Calculated properties

ordered Ga0.25Al0.75Sb (100) surface (P-43m), outermost layer a half-occupied layer of GaAl, subsurface 2 Sb
functional: r2SCAN+rVV10
half the trace of the surface stress tensor (tensile positive): 1.1 N/m

hP16-tungsten triboride (11-22) surface (P63/mmc), outermost layer 3 B, subsurface 2 W
functional: r2SCAN meta-GGA
half the trace of the surface stress tensor (tensile positive): 2.0 N/m

Y4CS2 (110) surface (Cmmm), outermost layer a half-occupied layer of S, subsurface 2 Y
functional: r2SCAN meta-GGA
half the trace of the surface stress tensor (tensile positive): 0.3 N/m

SrV3O8 (101) surface (C2/m), outermost layer 2 O, subsurface 2 O and V
functional: r2SCAN+U
half the trace of the surface stress tensor (tensile positive): 1.7 N/m

yttrium monosilicide (YSi) (Pnma), (100) surface plane, outermost layer Y, subsurface Si
functional: r2SCAN meta-GGA
half the trace of the surface stress tensor (tensile positive): 1.0 N/m

ErNi4B (10-11) surface (P6/mmm), outermost layer a half-occupied layer of Er, subsurface Ni
functional: r2SCAN meta-GGA
half the trace of the surface stress tensor (tensile positive): 1.7 N/m

BiInS3 (001) surface (P21/m), outermost layer S, subsurface Bi
functional: r2SCAN+rVV10
half the trace of the surface stress tensor (tensile positive): 0.6 N/m

Ca2As (110) surface (I4/mmm), outermost layer a half-occupied layer of Ca, subsurface CaAs
functional: r2SCAN+rVV10
half the trace of the surface stress tensor (tensile positive): 0.5 N/m

Sr2Ir (110) surface (Fm-3m), outermost layer a half-occupied layer of Sr2Ir, subsurface Sr2Ir
functional: r2SCAN meta-GGA
half the trace of the surface stress tensor (tensile positive): 1.1 N/m

YInTeSe (R3m), (11-20) surface, ending in YInTeSe over YInTeSe
functional: r2SCAN+rVV10
half the trace of the surface stress tensor (tensile positive): 0.4 N/m

β-V4As3 (10-1) surface, outermost layer As, subsurface V and VAs
functional: r2SCAN meta-GGA
half the trace of the surface stress tensor (tensile positive): 0.8 N/m

TiVP (210) surface (Pnma), outermost layer P, subsurface Ti
functional: r2SCAN meta-GGA
half the trace of the surface stress tensor (tensile positive): 1.9 N/m